When conduction-band electrons in Cs<sub>2</sub>MgFe(CN)<sub>6</sub> in Fm-3m is calculated with r²SCAN + spin-orbit coupling, the S (600 K, doping 1e+18 cm⁻³) is -824 μV K⁻¹, the S (600 K, doping 1e+19 cm⁻³) is -626 μV K⁻¹, the S (600 K, doping 1e+20 cm⁻³) is -429 μV K⁻¹ and the S (600 K, doping 1e+21 cm⁻³) is -237 μV K⁻¹.
When conduction-band electrons in SbSBr in Pnma is calculated with HSE06 + spin-orbit coupling, the S (600 K, doping 1e+18 cm⁻³) is -626 μV K⁻¹, the S (600 K, doping 1e+19 cm⁻³) is -428 μV K⁻¹, the S (600 K, doping 1e+20 cm⁻³) is -231 μV K⁻¹ and the S (600 K, doping 1e+21 cm⁻³) is -53 μV K⁻¹.
We ran r²SCAN + spin-orbit coupling on conduction-band electrons in pyrochlore Bi<sub>2</sub>Sn<sub>2</sub>O<sub>7</sub> and found that its S (600 K, doping 1e+18 cm⁻³) is -524 μV K⁻¹, its S (600 K, doping 1e+19 cm⁻³) is -330 μV K⁻¹, its S (600 K, doping 1e+20 cm⁻³) is -172 μV K⁻¹ and its S (600 K, doping 1e+21 cm⁻³) is -111 μV K⁻¹.
We ran r²SCAN + spin-orbit coupling on holes in Ba<sub>3</sub>SrSi<sub>2</sub>O<sub>8</sub> in P-3m1 and found that its S (600 K, doping 1e+18 cm⁻³) is 814 μV K⁻¹, its S (600 K, doping 1e+19 cm⁻³) is 616 μV K⁻¹, its S (600 K, doping 1e+20 cm⁻³) is 417 μV K⁻¹ and its S (600 K, doping 1e+21 cm⁻³) is 220 μV K⁻¹.
We ran HSE06 + spin-orbit coupling on conduction-band electrons in Ca<sub>3</sub>WO<sub>6</sub> in C2/m and found that its S (600 K, doping 1e+18 cm⁻³) is -711 μV K⁻¹, its S (600 K, doping 1e+19 cm⁻³) is -513 μV K⁻¹, its S (600 K, doping 1e+20 cm⁻³) is -317 μV K⁻¹ and its S (600 K, doping 1e+21 cm⁻³) is -137 μV K⁻¹.
When holes in WMoSe<sub>4</sub> in P-6m2 is calculated with HSE06 + spin-orbit coupling, the S (600 K, doping 1e+18 cm⁻³) is 578 μV K⁻¹, the S (600 K, doping 1e+19 cm⁻³) is 381 μV K⁻¹, the S (600 K, doping 1e+20 cm⁻³) is 191 μV K⁻¹ and the S (600 K, doping 1e+21 cm⁻³) is 58 μV K⁻¹.
We ran r²SCAN + spin-orbit coupling on holes in Sr<sub>2</sub>CaIn<sub>2</sub>As<sub>4</sub> in C2/m (remark: The undoped crystal's own electrons and holes change the coefficient by 10 μV/K or more up to 10¹⁸ per cm³ at 600 K and up to 10¹⁹ at 900 K, and the second set's often at heavier doping and lower temperature too. Those values, of which some even have their sign reversed, hang on the gap, and on giving electrons and holes the same relaxation time. r2SCAN usually makes a gap too narrow. HSE06 gives these bands a gap of 0.73 eV) and found that its S (600 K, doping 1e+18 cm⁻³) is 248 μV K⁻¹, its S (600 K, doping 1e+19 cm⁻³) is 381 μV K⁻¹, its S (600 K, doping 1e+20 cm⁻³) is 199 μV K⁻¹ and its S (600 K, doping 1e+21 cm⁻³) is 73 μV K⁻¹.
When conduction-band electrons in La<sub>2</sub>Pt<sub>2</sub>O<sub>7</sub> in Fd-3m is calculated with r²SCAN + spin-orbit coupling (remark: The undoped crystal's own electrons and holes change the coefficient by 10 μV/K or more up to 10¹⁸ per cm³ at 900 K, and the second set's often at heavier doping and lower temperature too. Those values hang on the gap, and on giving electrons and holes the same relaxation time. r2SCAN usually makes a gap too narrow. HSE06 gives these bands a gap of 2.43 eV), the S (600 K, doping 1e+18 cm⁻³) is -650 μV K⁻¹, the S (600 K, doping 1e+19 cm⁻³) is -452 μV K⁻¹, the S (600 K, doping 1e+20 cm⁻³) is -259 μV K⁻¹ and the S (600 K, doping 1e+21 cm⁻³) is -96 μV K⁻¹.
We ran r²SCAN + spin-orbit coupling on holes in Mg<sub>2</sub>CdTe<sub>3</sub> in Cc and found that its S (600 K, doping 1e+18 cm⁻³) is 622 μV K⁻¹, its S (600 K, doping 1e+19 cm⁻³) is 425 μV K⁻¹, its S (600 K, doping 1e+20 cm⁻³) is 234 μV K⁻¹ and its S (600 K, doping 1e+21 cm⁻³) is 82 μV K⁻¹.
When holes in Y4N2Te2S in C2/m is calculated with HSE06 + spin-orbit coupling, the S (600 K, doping 1e+18 cm⁻³) is 569 μV K⁻¹, the S (600 K, doping 1e+19 cm⁻³) is 372 μV K⁻¹, the S (600 K, doping 1e+20 cm⁻³) is 184 μV K⁻¹ and the S (600 K, doping 1e+21 cm⁻³) is 70 μV K⁻¹.
When electrons in LiSiBO4 in I-4 is calculated with r²SCAN + spin-orbit coupling, the S (600 K, doping 1e+18 cm⁻³) is -511 μV K⁻¹, the S (600 K, doping 1e+19 cm⁻³) is -315 μV K⁻¹ and the S (600 K, doping 1e+20 cm⁻³) is -137 μV K⁻¹.
We ran HSE06 + spin-orbit coupling on holes in GeP<sub>2</sub>Se<sub>6</sub> in R3 and found that its S (600 K, doping 1e+18 cm⁻³) is 766 μV K⁻¹, its S (600 K, doping 1e+19 cm⁻³) is 568 μV K⁻¹, its S (600 K, doping 1e+20 cm⁻³) is 370 μV K⁻¹ and its S (600 K, doping 1e+21 cm⁻³) is 182 μV K⁻¹.
When conduction-band electrons in AgHfF<sub>5</sub> in Immm is calculated with HSE06 + spin-orbit coupling, the S (600 K, doping 1e+18 cm⁻³) is -525 μV K⁻¹, the S (600 K, doping 1e+19 cm⁻³) is -329 μV K⁻¹ and the S (600 K, doping 1e+20 cm⁻³) is -148 μV K⁻¹.
When conduction-band electrons in Au<sub>2</sub>AsP<sub>2</sub> in C2/m is calculated with r²SCAN + spin-orbit coupling (remark: The undoped crystal's own electrons and holes change the coefficient by 10 μV/K or more up to 10¹⁹ per cm³ at 300 K, up to 10²⁰ at 600 K and up to 10²⁰ at 900 K, and the second set's often at heavier doping and lower temperature too. Those values hang on the overlap, and on giving electrons and holes the same relaxation time. r2SCAN can close a real gap. HSE06 gives these bands no gap), the S (600 K, doping 1e+18 cm⁻³) is -1 μV K⁻¹, the S (600 K, doping 1e+19 cm⁻³) is -8 μV K⁻¹, the S (600 K, doping 1e+20 cm⁻³) is -54 μV K⁻¹ and the S (600 K, doping 1e+21 cm⁻³) is -51 μV K⁻¹.
When holes in CuAlSeS in I2<sub>1</sub>2<sub>1</sub>2<sub>1</sub> is calculated with r²SCAN + spin-orbit coupling, the S (600 K, doping 1e+18 cm⁻³) is 737 μV K⁻¹, the S (600 K, doping 1e+19 cm⁻³) is 539 μV K⁻¹, the S (600 K, doping 1e+20 cm⁻³) is 348 μV K⁻¹ and the S (600 K, doping 1e+21 cm⁻³) is 183 μV K⁻¹.
When holes in cubic double perovskite Sr2MgTeO6 in Fm-3m is calculated with r²SCAN + spin-orbit coupling, the S (600 K, doping 1e+18 cm⁻³) is 802 μV K⁻¹, the S (600 K, doping 1e+19 cm⁻³) is 604 μV K⁻¹, the S (600 K, doping 1e+20 cm⁻³) is 406 μV K⁻¹ and the S (600 K, doping 1e+21 cm⁻³) is 212 μV K⁻¹.
When holes in Zr<sub>2</sub>Ni<sub>2</sub>GaSb in I-42d is calculated with HSE06 + spin-orbit coupling, the S (600 K, doping 1e+18 cm⁻³) is 589 μV K⁻¹, the S (600 K, doping 1e+19 cm⁻³) is 536 μV K⁻¹, the S (600 K, doping 1e+20 cm⁻³) is 340 μV K⁻¹ and the S (600 K, doping 1e+21 cm⁻³) is 155 μV K⁻¹.
When holes in ScRhSi<sub>2</sub> in Pnma is calculated with r²SCAN + spin-orbit coupling (remark: The undoped crystal's own electrons and holes change the coefficient by 10 μV/K or more up to 10²¹ per cm³ at 300 K, up to 10²¹ at 600 K and up to 10²¹ at 900 K, and the second set's often at heavier doping and lower temperature too. Those values hang on the overlap, and on giving electrons and holes the same relaxation time. HSE06 gives these bands no gap), the S (600 K, doping 1e+18 cm⁻³) is 6 μV K⁻¹, the S (600 K, doping 1e+19 cm⁻³) is 6 μV K⁻¹, the S (600 K, doping 1e+20 cm⁻³) is 6 μV K⁻¹ and the S (600 K, doping 1e+21 cm⁻³) is 6 μV K⁻¹.
We ran HSE06 + spin-orbit coupling on electrons in Cu2MoSe4 in I-42m and found that its S (600 K, doping 1e+18 cm⁻³) is -729 μV K⁻¹, its S (600 K, doping 1e+19 cm⁻³) is -531 μV K⁻¹, its S (600 K, doping 1e+20 cm⁻³) is -336 μV K⁻¹ and its S (600 K, doping 1e+21 cm⁻³) is -160 μV K⁻¹.
We ran HSE06 + spin-orbit coupling on conduction-band electrons in Zn<sub>2</sub>GaAsO<sub>6</sub> in C2/c and found that its S (600 K, doping 1e+18 cm⁻³) is -421 μV K⁻¹, its S (600 K, doping 1e+19 cm⁻³) is -229 μV K⁻¹ and its S (600 K, doping 1e+20 cm⁻³) is -79 μV K⁻¹.
We ran r²SCAN + spin-orbit coupling on holes in V<sub>2</sub>O<sub>5</sub> in C2/m and found that its S (600 K, doping 1e+18 cm⁻³) is 804 μV K⁻¹, its S (600 K, doping 1e+19 cm⁻³) is 606 μV K⁻¹, its S (600 K, doping 1e+20 cm⁻³) is 408 μV K⁻¹ and its S (600 K, doping 1e+21 cm⁻³) is 212 μV K⁻¹.
When conduction-band electrons in Mg<sub>3</sub>CdSe<sub>4</sub> in P-43m is calculated with HSE06 + spin-orbit coupling, the S (600 K, doping 1e+18 cm⁻³) is -372 μV K⁻¹, the S (600 K, doping 1e+19 cm⁻³) is -185 μV K⁻¹ and the S (600 K, doping 1e+20 cm⁻³) is -58 μV K⁻¹.
When holes in AgInS<sub>2</sub> in R-3m is calculated with r²SCAN + spin-orbit coupling (remark: The undoped crystal's own electrons and holes change the coefficient by 10 μV/K or more up to 10¹⁹ per cm³ at 600 K and up to 10²⁰ at 900 K, and the second set's often at heavier doping and lower temperature too. Those values, of which some even have their sign reversed, hang on the gap, and on giving electrons and holes the same relaxation time. r2SCAN usually makes a gap too narrow. HSE06 gives these bands a gap of 0.90 eV), the S (600 K, doping 1e+18 cm⁻³) is 29 μV K⁻¹, the S (600 K, doping 1e+19 cm⁻³) is 339 μV K⁻¹, the S (600 K, doping 1e+20 cm⁻³) is 349 μV K⁻¹ and the S (600 K, doping 1e+21 cm⁻³) is 160 μV K⁻¹.
We ran HSE06 + spin-orbit coupling on holes in Sr<sub>3</sub>Zn<sub>2</sub>P<sub>4</sub> in C2/m and found that its S (600 K, doping 1e+18 cm⁻³) is 56 μV K⁻¹, its S (600 K, doping 1e+19 cm⁻³) is 236 μV K⁻¹ and its S (600 K, doping 1e+20 cm⁻³) is 140 μV K⁻¹.
We ran r²SCAN + spin-orbit coupling on electrons in Mg3ZnS4 in P-43m and found that its S (600 K, doping 1e+18 cm⁻³) is -414 μV K⁻¹, its S (600 K, doping 1e+19 cm⁻³) is -224 μV K⁻¹ and its S (600 K, doping 1e+20 cm⁻³) is -78 μV K⁻¹.
When conduction-band electrons in Li<sub>4</sub>P<sub>4</sub>O<sub>8</sub>N<sub>4</sub>H<sub>4</sub>·4H<sub>2</sub>O in P-1 is calculated with HSE06 + spin-orbit coupling, the S (600 K, doping 1e+18 cm⁻³) is -516 μV K⁻¹, the S (600 K, doping 1e+19 cm⁻³) is -320 μV K⁻¹ and the S (600 K, doping 1e+20 cm⁻³) is -141 μV K⁻¹.
We ran HSE06 + spin-orbit coupling on conduction-band electrons in ZnAlPSe in R3m and found that its S (600 K, doping 1e+18 cm⁻³) is -562 μV K⁻¹, its S (600 K, doping 1e+19 cm⁻³) is -366 μV K⁻¹, its S (600 K, doping 1e+20 cm⁻³) is -181 μV K⁻¹ and its S (600 K, doping 1e+21 cm⁻³) is -68 μV K⁻¹.
We ran HSE06 + spin-orbit coupling on holes in CaPd2F6 in C2/c and found that its S (600 K, doping 1e+18 cm⁻³) is 718 μV K⁻¹, its S (600 K, doping 1e+19 cm⁻³) is 519 μV K⁻¹, its S (600 K, doping 1e+20 cm⁻³) is 321 μV K⁻¹ and its S (600 K, doping 1e+21 cm⁻³) is 126 μV K⁻¹.
We ran HSE06 + spin-orbit coupling on conduction-band electrons in SiS<sub>2</sub> in P2<sub>1</sub>/c and found that its S (600 K, doping 1e+18 cm⁻³) is -563 μV K⁻¹, its S (600 K, doping 1e+19 cm⁻³) is -369 μV K⁻¹, its S (600 K, doping 1e+20 cm⁻³) is -206 μV K⁻¹ and its S (600 K, doping 1e+21 cm⁻³) is -108 μV K⁻¹.
When conduction-band electrons in Li<sub>2</sub>B<sub>2</sub>Se<sub>5</sub> in C2/c is calculated with r²SCAN + spin-orbit coupling, the S (600 K, doping 1e+18 cm⁻³) is -580 μV K⁻¹, the S (600 K, doping 1e+19 cm⁻³) is -382 μV K⁻¹, the S (600 K, doping 1e+20 cm⁻³) is -194 μV K⁻¹ and the S (600 K, doping 1e+21 cm⁻³) is -57 μV K⁻¹.
We ran HSE06 + spin-orbit coupling on holes in CaAg2F8 in I422 and found that its S (600 K, doping 1e+18 cm⁻³) is 776 μV K⁻¹, its S (600 K, doping 1e+19 cm⁻³) is 578 μV K⁻¹, its S (600 K, doping 1e+20 cm⁻³) is 381 μV K⁻¹ and its S (600 K, doping 1e+21 cm⁻³) is 198 μV K⁻¹.
When electrons in BaLaAuTe3 in Cmcm is calculated with r²SCAN + spin-orbit coupling (remark: The undoped crystal's own electrons and holes change the coefficient by 10 μV/K or more up to 10¹⁸ per cm³ at 900 K, and the second set's often at heavier doping and lower temperature too. Those values hang on the gap, and on giving electrons and holes the same relaxation time. r2SCAN usually makes a gap too narrow. HSE06 gives these bands a gap of 1.17 eV), the S (600 K, doping 1e+18 cm⁻³) is -584 μV K⁻¹, the S (600 K, doping 1e+19 cm⁻³) is -387 μV K⁻¹, the S (600 K, doping 1e+20 cm⁻³) is -197 μV K⁻¹ and the S (600 K, doping 1e+21 cm⁻³) is -54 μV K⁻¹.